Simulation summary

r²SCAN with HSE06 band edges run on sulvanite-type copper tantalum sulfide (space group P4̄3m), S vacancy defect (Vac_{S}) (remark: further charges may be stable) finished: number of unpaired spins in charge state +1 = 1, number of unpaired spins in charge state 0 = 0.00, number of unpaired spins in charge state -1 = 1
r²SCAN with HSE06 band edges run on monoclinic ZrO2 (space group P21/c), C on Zr's site (remark: further charges may be stable) finished: number of unpaired spins in charge state +4 = 0.00, number of unpaired spins in charge state +1 = 1, number of unpaired spins in charge state 0 = 0.00, number of unpaired spins in charge state -2 = 0.00, number of unpaired spins in charge state -3 = 1
r²SCAN with HSE06 band edges run on Ba(OH)Br (space group Pnma), interstitial Br finished: number of unpaired spins in charge state +1 = 0.00, number of unpaired spins in charge state 0 = 1, number of unpaired spins in charge state -1 = 0.00
r²SCAN+rVV10 with HSE06 band edges run on monoclinic CuMgInTe₃ (space group Cm), Zn substitutional on In (Zn_{In}) finished: number of unpaired spins in charge state 0 = 1, number of unpaired spins in charge state -1 = 0.00
r²SCAN with HSE06 band edges run on monoclinic Fr₂ZrW₃O₁₂ (space group C2), W vacancy defect (Vac_{W}), site 2b, x/a = 0, y/b = 0.48, z/c = 0.5 (remark: further charges may be stable) finished: number of unpaired spins in charge state -1 = 1, number of unpaired spins in charge state -4 = 0.00, number of unpaired spins in charge state -6 = 0.00
r²SCAN with HSE06 band edges run on monoclinic Ba₂CaUO₆ (space group C2/m), O vacancy defect (Vac_{O}), on the 8j site with fractional coordinates 0.04, 0.26, 0.31 (remark: further charges may be stable) finished: number of unpaired spins in charge state +2 = 0.00, number of unpaired spins in charge state +1 = 1
r²SCAN with HSE06 band edges run on orthorhombic CaAl₄S₇ (space group Pmn2₁), S antisite on the Al site (S_{Al}), site 4b, x/a = 0.12, y/b = 0.65, z/c = 0.22 (remark: further charges may be stable) finished: number of unpaired spins in charge state +1 = 0.00, number of unpaired spins in charge state 0 = 1, number of unpaired spins in charge state -1 = 0.00, number of unpaired spins in charge state -3 = 0.00
r²SCAN with HSE06 band edges run on monoclinic Al₄TiO₈ (space group C2/m), Ti antisite on the Al site (Ti_{Al}), atomic position 4i: 0.24, 0, 0.63 (remark: further charges may be stable; Its formation energy is below zero at every Fermi level, so either the crystal takes up this defect in bulk, or a competing phase that would limit it isn't listed) finished: number of unpaired spins in charge state +1 = 0.00, number of unpaired spins in charge state 0 = 1
r²SCAN with HSE06 band edges run on hexagonal LiMg₂RuH₇ (space group P6₃/mmc), Ru antisite on the Mg site (Ru_{Mg}) (remark: further charges may be stable) finished: number of unpaired spins in charge state -3 = 1, number of unpaired spins in charge state -4 = 0.00
r²SCAN with HSE06 band edges run on hexagonal Y₃CuSiS₇ (space group P6₃), Si vacancy defect (Vac_{Si}) (remark: further charges may be stable) finished: number of unpaired spins in charge state +2 = 0.00, number of unpaired spins in charge state +1 = 1, number of unpaired spins in charge state 0 = 0.00, number of unpaired spins in charge state -2 = 0.00, number of unpaired spins in charge state -4 = 0.00
r²SCAN with HSE06 band edges run on cubic zinc selenide, Se self-interstitial (Seᵢ) finished: number of unpaired spins in charge state +1 = 1, number of unpaired spins in charge state 0 = 0.00
r²SCAN with HSE06 band edges run on Li8TaNb7O24 (space group R3), Li on Ta's site finished: number of unpaired spins in charge state +3 = 1, number of unpaired spins in charge state +2 = 2, number of unpaired spins in charge state +1 = 1, number of unpaired spins in charge state 0 = 0.00, number of unpaired spins in charge state -1 = 1
r²SCAN+rVV10 with HSE06 band edges run on orthorhombic MgHg₂S₃ (space group Imm2), S antisite on the Hg site (S_{Hg}) (remark: further charges may be stable) finished: number of unpaired spins in charge state +2 = 0.00, number of unpaired spins in charge state +1 = 1, number of unpaired spins in charge state 0 = 0.00
r²SCAN with HSE06 band edges run on K3Ge(OH)S3·H2O (space group P-1), Al on Ge's site (remark: further charges may be stable) finished: number of unpaired spins in charge state 0 = 1, number of unpaired spins in charge state -1 = 0.00
r²SCAN with HSE06 band edges run on cubic Mg₆SnO₈ (space group Fm3̄m), N substitutional on O (N_{O}), site multiplicity 24, Wyckoff letter e, coordinates 0.24 0 0 (remark: The perfect crystal gains by a distortion that a defect or a carrier set off in another calculation, so it is probably unstable at 0 K, and these numbers are for the undistorted form) finished: number of unpaired spins in charge state +2 = 3, number of unpaired spins in charge state +1 = 2, number of unpaired spins in charge state 0 = 1, number of unpaired spins in charge state -1 = 0.00
r²SCAN+rVV10 with HSE06 band edges run on cubic Mg₃ZnSe₄ (space group P4̄3m), Li substitutional on Zn (Li_{Zn}) (remark: further charges may be stable) finished: number of unpaired spins in charge state 0 = 1, number of unpaired spins in charge state -1 = 0.00
r²SCAN+rVV10 with HSE06 band edges run on tetragonal Ba₄TiSb₄ (space group P4₂/nmc), Nb substitutional on Ti (Nb_{Ti}) (remark: further charges may be stable) finished: number of unpaired spins in charge state +1 = 0.00, number of unpaired spins in charge state 0 = 1
r²SCAN with HSE06 band edges run on Ga2O3 (space group Pbcn), C on O's site, site 8d at 0.15 0.39 0.4 (remark: further charges may be stable) finished: number of unpaired spins in charge state +4 = 0.00, number of unpaired spins in charge state 0 = 0.00, number of unpaired spins in charge state -1 = 1, number of unpaired spins in charge state -2 = 0.00
r²SCAN+rVV10 with HSE06 band edges run on monoclinic WO(P₂O₇) (space group C2/m), O vacancy defect (Vac_{O}), on the 8j site with fractional coordinates 0.11, 0.26, 0.11 (remark: further charges may be stable) finished: number of unpaired spins in charge state +2 = 0.00, number of unpaired spins in charge state +1 = 1
r²SCAN with HSE06 band edges run on monoclinic Cu₂In₂TeS₃ (space group C2), Mn substitutional on Cu (Mn_{Cu}) (remark: further charges may be stable) finished: number of unpaired spins in charge state +1 = 5
r²SCAN with HSE06 band edges run on cubic CdZn₃S₄ (space group P4̄3m), In substitutional on Cd (In_{Cd}) (remark: further charges may be stable) finished: number of unpaired spins in charge state +1 = 0.00, number of unpaired spins in charge state 0 = 1
r²SCAN with HSE06 band edges run on rhombohedral Al₄B₆O₁₅ (space group R3), O self-interstitial (Oᵢ) finished: number of unpaired spins in charge state +1 = 1, number of unpaired spins in charge state 0 = 0.00, number of unpaired spins in charge state -1 = 1, number of unpaired spins in charge state -2 = 0.00
r²SCAN with HSE06 band edges run on lithiowodginite (LiTa₃O₈), N substitutional on O (N_{O}), 8f site, fractional coordinates 0.12, 0.2, 0.6 finished: number of unpaired spins in charge state +3 = 0.00, number of unpaired spins in charge state +2 = 1, number of unpaired spins in charge state +1 = 0.00, number of unpaired spins in charge state -1 = 0.00
r²SCAN with HSE06 band edges run on monoclinic Zn₂Si₂As₃P (space group C2), Nb substitutional on Si (Nb_{Si}) finished: number of unpaired spins in charge state +1 = 0.00, number of unpaired spins in charge state 0 = 1, number of unpaired spins in charge state -1 = 2